Simulation summary

Calculations on AuRuF7 (P21/c) with a learned potential, on a structure that the potential relaxed and DFT didn't yield a volume after relaxation with a machine-learning interatomic potential instead of DFT of 14.61 A^3/atom, a formation energy from a machine-learning potential on its own relaxed structure without DFT relaxation of -1.326 eV atom⁻¹ and a ML-potential decomposition energy (negative if stable, structure relaxed by the potential and not by DFT) of 21 meV/atom.
With a learned potential, on a structure that the potential relaxed and DFT didn't, we obtain for LuBe3N3 (R-3, #148) a volume after relaxation with a machine-learning interatomic potential instead of DFT of 8.94 A^3/atom, a formation energy from a machine-learning potential on its own relaxed structure without DFT relaxation of -1.292 eV atom⁻¹ and a ML-potential decomposition energy (negative if stable, structure relaxed by the potential and not by DFT) of 169 meV/atom.